DFT results

We ran PBEsol+DMFT on cubic titanium diselenide (TiSe2) (Pa-3) and found that its γ is 3.900 mJ/(mol K²).

When monoclinic Ge1 La4 Sb2 Te1 (P2/m) is calculated with r2SCAN+rVV10, the convex hull distance ΔE$_{hull}$ is 25 meV/atom, the cohesive energy is 5.12 eV/atom, the density of states at the Fermi level is 0.14 per eV per atom, the bare Sommerfeld coefficient is 2.56 mJ/(mol K²), the crystallographic density D$_{x}$ is 6.18 g/cm³ and the DFT+SOC formation energy is -1.487 eV/atom.

When LaMgZnIn (F-43m) is calculated with r²SCAN, the convex hull distance ΔE$_{hull}$ is 85 meV/atom, the cohesive energy is 2.77 eV/atom, the density of states at the Fermi level is 0.28 per eV per atom, the bare Sommerfeld coefficient is 2.60 mJ/(mol K²) and the crystallographic density D$_{x}$ is 5.81 g/cm³.

We ran r²SCAN on tetragonal Au1 Ru1 Ta2 (I4/mmm) and found that its convex hull distance ΔE$_{hull}$ is 91 meV/atom, its cohesive energy is 6.60 eV/atom, its density of states at the Fermi level is 0.68 per eV per atom, its bare Sommerfeld coefficient is 6.36 mJ/(mol K²), its crystallographic density D$_{x}$ is 16.83 g/cm³ and its DFT+SOC formation energy is -0.226 eV/atom.